Computed values

Task: estimate the r2SCAN+rVV10 result for tetragonal VRuBi in P4/nmm.
Answer: vanadium electric field gradient (Vzz) 0.27 ×10²¹ V/m², asymmetry parameter of the electric field gradient at V 0.00, V quadrupolar coupling constant CQ (absolute value) 0.333 MHz, highest zero-field quadrupole resonance frequency of the V nuclei 0.071 MHz, ruthenium electric field gradient (Vzz) -5.82 ×10²¹ V/m² and asymmetry parameter of the electric field gradient at Ru 0.00

Q: What does hybrid DFT (HSE06) give for a defect pair of a missing tungsten atom and oxygen substituting for sulfur in 2H-WS2?
A: The trap level Et − Ev (0/1−) is 0.17 eV, the trap depth Ec − Et (0/1−) is 1.34 eV, the trap level Et − Ev (1−/2−) is 0.80 eV and the trap depth Ec − Et (1−/2−) is 0.71 eV.